{"compound": "Hf3Nb3Pd2", "space_group": "Immm", "method": "DFT-PBEsol", "unit cell volume (Z = 2) [Å³]": 288.9}
{"compound": "Zn4SeTe3", "space_group": "Cmmm", "method": "WC", "unit cell volume [Å³]": 351.6, "number of formula units Z": 2}
{"compound": "Cs2HfBr5I", "space_group": "I4mm", "method": "DFT-PBEsol", "unit cell volume (18 atoms) [Å³]": 655.0}
{"compound": "CaPb", "space_group": "P4/mmm", "method": "SCAN", "unit cell volume (2 atoms) [Å³]": 58.56}
{"compound": "IrPt3Rh4", "space_group": "R-3m", "method": "DFT-r2SCAN", "unit cell volume (hexagonal axes, 24 atoms) [Å³]": 344.7}
{"compound": "L21 AuAgZn2", "method": "DFT-r2SCAN", "unit cell volume (Z = 4) [Å³]": 248.5}
{"compound": "NbAuAl", "space_group": "P-6m2", "method": "DFT-r2SCAN", "unit cell volume [Å³]": 50.58, "number of atoms in the cell": 3}
{"compound": "LiCdInTeSe2", "space_group": "P1", "method": "r²SCAN+D4", "unit cell volume [Å³]": 345.5, "number of formula units Z": 2, "volume per atom [Å³]": 28.79}
{"compound": "K2Ag5In4", "space_group": "Fmmm", "method": "DFT-r2SCAN", "unit cell volume (Z = 4) [Å³]": 1126, "volume per atom [Å³]": 25.58}
{"compound": "2H-CuGaO2", "space_group": "P63/mmc", "method": "DFT-PBE", "unit cell volume (Z = 2) [Å³]": 91.47, "volume per atom [Å³]": 11.43}
{"compound": "HfCo2Ge", "space_group": "P4/mmm", "method": "MACE-MPA-0 (machine-learned potential)", "unit cell volume [Å³]": 55.96, "number of atoms in the cell": 4}
{"compound": "Ga4SbAsBi2", "space_group": "I-4", "method": "MACE-MPA-0 (machine-learned potential)", "unit cell volume [Å³]": 473.9, "number of formula units Z": 2}
{"compound": "Pb4Se3Te", "space_group": "Cmmm", "method": "DFT (LDA)", "unit cell volume (16 atoms) [Å³]": 452.1, "volume per atom [Å³]": 28.26}
{"compound": "NbS2I2", "space_group": "C2/m", "method": "r²SCAN+D3", "unit cell volume [Å³]": 579.6, "number of formula units Z": 4, "volume per atom [Å³]": 28.98}
{"compound": "TiTaB3", "space_group": "Cmcm", "method": "DFT-PBEsol", "unit cell volume [Å³]": 189.9, "number of atoms in the cell": 20}
{"compound": "Al2Po3", "space_group": "Imm2", "method": "r²SCAN+rVV10", "unit cell volume [Å³]": 346.3, "number of atoms in the cell": 10, "volume per atom [Å³]": 34.63}
{"compound": "MgB2ZrO6", "space_group": "R-3", "method": "DFT-PBE", "unit cell volume (hexagonal axes) [Å³]": 309.8, "number of atoms in the cell": 30}
{"compound": "Cs2InCl5", "space_group": "I4mm", "method": "PBE0", "unit cell volume [Å³]": 605.9, "number of formula units Z": 2, "volume per atom [Å³]": 37.87}
{"compound": "Sr3Cu2AgAs3", "space_group": "R32", "method": "DFT-PBEsol", "unit cell volume (hexagonal axes) [Å³]": 613.3, "number of atoms in the cell": 27}
{"compound": "TaAu", "space_group": "P4/nmm", "method": "TM", "unit cell volume [Å³]": 69.20, "number of atoms in the cell": 4, "volume per atom [Å³]": 17.30}
{"compound": "ZnSnS2", "space_group": "C2/m", "method": "DFT-HSE06", "unit cell volume (Z = 4) [Å³]": 334.2}
{"compound": "Sc2Ga", "space_group": "I4/mmm", "method": "SCAN", "unit cell volume (Z = 2) [Å³]": 124.7, "volume per atom [Å³]": 20.78}
{"compound": "Pb2Bi2Te2Se3", "space_group": "P-3m1", "method": "HSE06+D3", "unit cell volume [Å³]": 264.6, "number of formula units Z": 1, "volume per atom [Å³]": 29.40}
{"compound": "Zn2STe", "space_group": "P3m1", "method": "PET-OMat-S (machine-learned potential)", "unit cell volume [Å³]": 297.1, "number of atoms in the cell": 12}
{"compound": "Pb2ZrTiO6", "space_group": "P4/mmm", "method": "PBE+U", "unit cell volume (10 atoms) [Å³]": 137.1}
{"compound": "Ti7C2N5", "space_group": "C2/m", "method": "DFT-PBEsol", "unit cell volume [Å³]": 265.2, "number of formula units Z": 2}
{"compound": "orthorhombic MgSiN2", "method": "DFT-PBE", "unit cell volume (16 atoms) [Å³]": 174.4, "volume per atom [Å³]": 10.90}
{"compound": "Ba2Sb2O5", "space_group": "P21/c", "method": "DFT-r2SCAN", "unit cell volume (Z = 2) [Å³]": 324.5, "volume per atom [Å³]": 18.03}
{"compound": "Cl", "space_group": "Cmce", "method": "DFT (LDA)", "unit cell volume (8 atoms) [Å³]": 172.3, "volume per atom [Å³]": 21.54}
{"compound": "CrMn2Si6", "space_group": "C222", "method": "DFT-r2SCAN", "unit cell volume (Z = 2) [Å³]": 208.8}
{"compound": "KBiHf2O6", "space_group": "Amm2", "method": "DFT-PBEsol", "unit cell volume (Z = 2) [Å³]": 278.4}
{"compound": "MgLaZn2In", "space_group": "F222", "method": "MACE-MPA-0 (machine-learned potential)", "unit cell volume [Å³]": 1376, "number of atoms in the cell": 60}